Zn2TeSe in P-4m2 / DD-RSH-CAM with spin-orbit coupling / calculated Eg 2.18 eV; vs experiment: ZnSe0.5Te0.5 (alloy, F-43m): band gap = 2.3 eV
Ni-Pd-Cu compound NiPdCu6 in P4/mmm / r²SCAN / second-order elastic constant C11 212 GPa / second-order elastic constant C12 155 GPa / second-order elastic constant C13 155 GPa / second-order elastic constant C33 208 GPa / second-order elastic constant C44 83.4 GPa / second-order elastic constant C66 87.0 GPa